DFT results

We ran G₀W₀@HSE06 with spin-orbit coupling on GaSnTe in R-3m, No. 166 (start: HSE06) and found that its energy margin of the class assignment at the G0W0 level is 0.30 eV, its E_inv (G0W0, negative for inverted bands) is -0.34 eV and its lasting inversion energy E_inv at the G_0W_0 level is 0.00 eV.